r2SCAN predicts that Sc3Mg (Immm, No. 71) has an E above hull of 43 meV atom⁻¹, a cohesion energy of 3.43 eV per atom, a density of states at the Fermi level of 0.94 per eV per atom, a γ_band of 8.88 mJ/(mol K²) and a calculated density of 2.75 g/cm3.
r2SCAN predicts that Y5Ru2Rh (I4/mcm) has an E above hull of 42 meV atom⁻¹, a cohesion energy of 5.25 eV per atom, a density of states at the Fermi level of 0.53 per eV per atom, a γ_band of 10.00 mJ/(mol K²) and a calculated density of 6.56 g/cm3.
r2SCAN predicts that Zr2Cu3AuAl2 (P3m1, No. 156) has an E above hull of 33 meV atom⁻¹, a cohesion energy of 4.66 eV per atom, a density of states at the Fermi level of 0.38 per eV per atom, a γ_band of 7.28 mJ/(mol K²), a calculated density of 8.05 g/cm3 and a formation energy with SOC of -0.464 eV per atom.
r2SCAN gives Ta6PtGa (Pm-3, No. 200) an E above hull of 67 meV atom⁻¹, a cohesion energy of 7.33 eV per atom, a density of states at the Fermi level of 1.20 per eV per atom, a γ_band of 22.56 mJ/(mol K²), a calculated density of 16.29 g/cm3 and a formation energy with SOC of -0.319 eV per atom.
r2SCAN predicts that AcScZn2Al2 (P-3m1, No. 164) has an E above hull of 0.0 meV atom⁻¹, a cohesion energy of 3.42 eV per atom, a density of states at the Fermi level of 0.49 per eV per atom, a γ_band of 6.90 mJ/(mol K²), a calculated density of 5.78 g/cm3 and a formation energy with SOC of -0.471 eV per atom.
r2SCAN predicts that Hf3NbMn4 (Pmmm) has an E above hull of 158 meV atom⁻¹, a cohesion energy of 4.79 eV per atom, a density of states at the Fermi level of 0.83 per eV per atom, a γ_band of 15.60 mJ/(mol K²), a calculated density of 10.59 g/cm3 and a formation energy with SOC of 0.005 eV per atom.
r2SCAN predicts that FeIr4Ga3 (P4/mmm, No. 123) has an E above hull of 6 meV atom⁻¹, a cohesion energy of 5.60 eV per atom, a density of states at the Fermi level of 0.48 per eV per atom, a γ_band of 9.04 mJ/(mol K²), a calculated density of 15.61 g/cm3 and a formation energy with SOC of -0.368 eV per atom.
r2SCAN gives Sr2Pt4Ga3Ge (P-4m2, No. 115) an E above hull of 4 meV atom⁻¹, a cohesion energy of 4.78 eV per atom, a density of states at the Fermi level of 0.46 per eV per atom, a γ_band of 10.8 mJ/(mol K²), a calculated density of 10.4 g/cm3 and a formation energy with SOC of -0.885 eV per atom.
r2SCAN gives CaRuGa2 (Pnma, No. 62) an E above hull of 0.0 meV atom⁻¹, a cohesion energy of 4.01 eV per atom, a density of states at the Fermi level of 0.48 per eV per atom, a γ_band of 4.52 mJ/(mol K²) and a calculated density of 6.20 g/cm3.
r2SCAN gives Ag3AmS3 (R-3, No. 148) an E above hull of 23 meV atom⁻¹, a cohesion energy of 3.60 eV per atom, a density of states at the Fermi level of 0.45 per eV per atom, a γ_band of 7.42 mJ/(mol K²), a calculated density of 7.14 g/cm3 and a formation energy with SOC of -0.792 eV per atom.
r2SCAN predicts that Sr2Cu2SbP (P-6m2, No. 187) has an E above hull of 52 meV atom⁻¹, a cohesion energy of 3.73 eV per atom, a density of states at the Fermi level of 0.10 per eV per atom, a γ_band of 1.50 mJ/(mol K²), a calculated density of 5.36 g/cm3 and a formation energy with SOC of -0.845 eV per atom.
r2SCAN predicts that ZrTa4Nb5 (P4/mmm, No. 123) has an E above hull of 40 meV atom⁻¹, a cohesion energy of 6.93 eV per atom, a density of states at the Fermi level of 1.39 per eV per atom, a γ_band of 32.8 mJ/(mol K²), a calculated density of 11.49 g/cm3 and a formation energy with SOC of 0.034 eV per atom.